Sr$_{2}$AsCl (R$\bar{3}$m), +1% (0001) biaxial strain by r2SCAN => strain normal to the (0001) plane -0.913 %